First-principles data

| compound | space group | theory | result |
|---|---|---|---|
| Ca6GaInO2 | No. 225 | SOGGA11 | formation enthalpy -1.18 eV atom⁻¹ |
| As2CoSrV | No. 119 | r²SCAN | Co–As nearest-neighbor distance 2.44 Å; V–As nearest-neighbor distance 2.44 Å; Sr–As nearest-neighbor distance 3.30 Å |
| PdRuW | No. 63 | r²SCAN | ρ × λ (worst axis) 24.8 ×10⁻¹⁶ Ω m² |
| Ba3O4P2Se4 | No. 2 | r2SCAN+SOC | Seebeck coefficient at zero doping and T = 900 K -286 μV K⁻¹ |